crystal, symmetry, functional, Rh local moment [Bohr magnetons]
CsLiRhF6, P312, DFT (r2SCAN), 0.58